Simulation summary

Y₃GeN₂ [P6₃/mmc, hexagonal] was studied in r2SCAN, where its size of the N NMR quadrupolar coupling CQ equals 0.105 MHz and its highest ν_NQR(N) equals 0.079 MHz.

CsBiCdI₆ [P312, trigonal] was studied in r2SCAN+rVV10, where its size of the I NMR quadrupolar coupling CQ equals 531 MHz and its highest ν_NQR(I) equals 147 MHz.